With r²SCAN, we obtain for BaSrMnS3 in Pnma, #62 a TN of 35 K, a mean-field critical temperature of 227 K, a θCW of -270 K and a spin-wave bandwidth of 26 meV. Calculations on a (111)-oriented surface of Ag3Sn2Ge3P6 in I-43m, #217 with r2SCAN+rVV10 (remark: may be polar) yield a surface formation energy of 1.0 J m⁻². With HSE, we obtain for a neutral La-on-Pd antisite (site 3 of 3) in Ca3La3Pd4 in C2 (30-atom cell) an electronic density of states near the Fermi level (within about 0.4 eV) of 0.643 states/eV per atom. Calculations on ScHfBi in P4/nmm with PET-OMAD-S (machine-learned potential) (remark: without LO-TO splitting) yield a maximum zone-center phonon frequency (no LO-TO splitting) of 200 cm⁻¹. Calculations on Nb3Sb2S6 in P63/mcm, #193 with r²SCAN yield a mean ε2 over 800–2500 nm (interband only, no Drude term) of 6.8. With r²SCAN, we obtain for AuO(OH) in P-1, #2 an average atomic basin volume of gold from Bader analysis of 19.6 Å^3, an average atomic basin volume of oxygen from Bader analysis of 12.9 Å^3 and an average atomic basin volume of hydrogen from Bader analysis of 1.2 Å^3. Calculations on Sr2Ir4GaGe3 in P-4m2 with r²SCAN yield an imaginary part of the interband dielectric function at 3 eV of 10 and an imaginary part of the interband dielectric function at 5 eV of 5.5. With GGA-PBEsol, we obtain for Ga2InN2As in P3m1, #156 a bulk resistivity × MFP, basal plane of 41.19 10⁻¹⁶ Ω m², an out-of-plane (c-axis) ρλ product of 146.6 10⁻¹⁶ Ω m², a νH of 0.317, a hardness (Vickers, empirical estimate) of 6.862 GPa, a longitudinal sound velocity vl (polycrystalline) of 5.273 km/s and a transverse sound velocity vt of the polycrystalline aggregate of 2.730 km/s. With r²SCAN, we obtain for Na3Pu3SnS8 in R-3m a magnetization M of 1.0 μB per atom. With r²SCAN, we obtain for Tm(SeO3)F in P21/c a band center of the strongest IR absorption of 749 cm⁻¹, an integrated intensity of the strongest infrared absorption band of 589 km/mol, a total infrared absorption intensity of 3256 km/mol and a highest infrared-active longitudinal optical mode frequency of 876 cm⁻¹. With DD-r2SCANH, we obtain for Cs2LiAuF6 in I4/mmm, #139 (+2.25% shear strain between [110] and [001]) a calculated energy band gap of 6.2 eV. Calculations on La4As2O4S5 in P1, #1 with r²SCAN yield a band center of the strongest IR absorption of 284 cm⁻¹, an integrated intensity of the strongest infrared absorption band of 2633 km/mol, a total infrared absorption intensity of 11231 km/mol and a highest infrared-active longitudinal optical mode frequency of 517 cm⁻¹.